When Mg₃Sb₂S (P-6m2) is calculated with rev-vdW-DF2, the cell volume V is 172.9 Å³ and the number of formula units Z is 1.

We ran PBEsol on Sn₂Cu₂Ni (P-6m2) and found that its cell volume V is 79.97 Å³ and its number of formula units Z is 1.

When IrW₄BC₃ (P6₃mc) is calculated with r²SCAN, the cell volume V (Z = 2) is 199.3 Å³.

We ran vdW-DF3-opt2 on CdCa₂O₃ (Immm) and found that its cell volume V (Z = 2) is 172.4 Å³.

When tetragonal TiBaO₃ is calculated with SevenNet-l3i5 (machine-learned potential), the cell volume V (5 atoms) is 67.28 Å³.

We ran rev-vdW-DF2 on ZrSiTe (P4/nmm) and found that its cell volume V is 134.7 Å³ and its number of formula units Z is 2.

When ZrSnNa₂SeS₃ (Pm) is calculated with r²SCAN, the cell volume V (Z = 1) is 182.1 Å³.

We ran r²SCAN on Ti₂HfSb (Cmcm) and found that its cell volume V is 311.9 Å³ and its number of atoms in the cell is 16.

We ran vdW-DF-cx on orthorhombic ZnSiN2 (Pna21) and found that its cell volume V is 166.8 Å³ and its number of formula units Z is 4.

We ran PET-OMat-S (machine-learned potential) on Ti₂ZrHfN₄ (R3m) and found that its cell volume V (hexagonal axes) is 258.7 Å³ and its number of formula units Z is 3.

We ran PBEsol on AlGa₇ (P-6m2) and found that its cell volume V is 140.6 Å³ and its number of formula units Z is 1.

When PbP₂O₆ (C2/m) is calculated with r²SCAN, the cell volume V (18 atoms) is 269.0 Å³.